When ordered Mg0.25Zn0.5Hg0.25Se [Ama2] is calculated with HSE, the energy difference ΔE with respect to the I-4 ordered configuration is 2.634 meV/atom.